DFT results

According to r²SCAN+D4, antifluorite diberyllium boride (Fm3̄m) has a unit-cell volume (12 atoms) of 94.68 Å³ and a volume per atom of 7.890 Å³.
According to DFT (r2SCAN), O₆PaSr₃ (P2₁/c) has a unit-cell volume of 331.4 Å³, a number of formula units Z of 2 and a volume per atom of 16.57 Å³.
According to r²SCAN+rVV10, AuBi₆Pd₃Sb₂ (R3̄) has a unit-cell volume (hexagonal axes) of 912.6 Å³ and a number of formula units Z of 3.
According to DFT-PBEsol, LiMnOP (Pmma) has a unit-cell volume of 100.6 Å³, a number of atoms in the cell of 8 and a volume per atom of 12.57 Å³.
At the r²SCAN+D3(BJ) level, LaSeCl (Pmmn) shows a unit-cell volume of 175.7 Å³ and a number of atoms in the cell of 6.
According to rev-vdW-DF2, ordered WSe₀.₂₅Te₁.₇₅ (Pm) has a unit-cell volume (12 atoms) of 298.7 Å³.
According to DFT-PBE, Ni2In-type CoGeMn has a unit-cell volume of 73.88 Å³ and a number of formula units Z of 2.
At the DFT-PBEsol level, AlAs₂Ga₃In₂Sb₄ (C222) shows a unit-cell volume of 543.3 Å³, a number of atoms in the cell of 24 and a volume per atom of 22.64 Å³.
At the DFT-PBEsol level, AsInPSb (Pmm2) shows a unit-cell volume (Z = 1) of 89.38 Å³.
According to DFT-PBEsol, Ag₂CaGeS₄ (I222) has a unit-cell volume of 335.3 Å³, a number of formula units Z of 2 and a volume per atom of 20.95 Å³.
At the vdW-DF-C09 level, CsTaBr6 (C2/m) (remark: doubtful: it relaxed to a cell whose proportions differ from the given one's by over 8%) shows a unit-cell volume of 529.9 Å³ and a number of atoms in the cell of 16.
According to WC, Al₆LaMn₂Y (Fm3̄m) has a unit-cell volume of 755.8 Å³ and a number of atoms in the cell of 40.
At the r²SCAN+rVV10 level, Hg2Zn2TeSe3 (C2) shows a unit-cell volume (16 atoms) of 428.6 Å³.
At the hybrid DFT (HSE06) level, Au5Cu (P4/mmm) shows a unit-cell volume of 99.93 Å³ and a number of atoms in the cell of 6.
At the r²SCAN+U level, O₈SiTi₃ (P2₁/c) shows a unit-cell volume (Z = 2) of 234.0 Å³.
At the r²SCAN+rVV10 level, NaSbSe2 (R-3m) shows a unit-cell volume (hexagonal axes) of 304.1 Å³ and a number of atoms in the cell of 12.
At the DFT (r2SCAN) level, AgF₅Mg (Imma) shows a unit-cell volume (Z = 4) of 440.7 Å³ and a volume per atom of 15.74 Å³.
At the PET-OMAD-S (machine-learned potential) level, CdO (cadmium oxide) (P6₃/m) shows a unit-cell volume (Z = 6) of 233.5 Å³.
At the DFT (r2SCAN) level, CaPSY (R3m) shows a unit-cell volume (hexagonal axes, 12 atoms) of 280.5 Å³.
At the DFT (r2SCAN) level, TaCo3 (R-3m) shows a unit-cell volume (hexagonal axes) of 426.2 Å³, a number of formula units Z of 9 and a volume per atom of 11.84 Å³.
According to DFT (LDA), As₂GaIn₄Sb₃ (R3m) has a unit-cell volume (hexagonal axes) of 903.0 Å³ and a number of atoms in the cell of 30.
According to DFT (r2SCAN), L12 MnNi₃ has a unit-cell volume of 44.75 Å³ and a number of formula units Z of 1.
According to DFT-PBEsol, BCa₂Co₂Si (Immm) has a unit-cell volume (Z = 2) of 208.3 Å³ and a volume per atom of 17.35 Å³.
According to DFT (r2SCAN), F₆LiRb₂Sb (Fm3̄m) has a unit-cell volume (40 atoms) of 630.7 Å³ and a volume per atom of 15.77 Å³.